- Li₇V₅S₁₂ [P1̄, No. 2], double counting: fixed, bands: pbesol, kelvin: 600: PBEsol+DMFT at 600 K with a fixed double counting, paramagnetic band gap of the paramagnetic state from DMFT 0.0 eV, DMFT mass enhancement 2.87, DMFT electronic specific heat coefficient per formula unit 132.3 mJ/(mol K²), largest screened local moment along one axis from paramagnetic DMFT 1.96 μ_B, largest unscreened (instantaneous) local moment along one axis within DMFT 2.40 μ_B
- Ca₂Au₃Al [Fmmm, No. 69]: r2SCAN g(E_F) 0.54 per eV per atom